Pt2Zn5Au [I4/mmm] / r²SCAN+rVV10+SOC (remark: doubtful: it includes the strain energy of another functional's geometry) / energy of mixing from PtAu3 and PtZn3 in the P4/mmm structure -146.2 meV/atom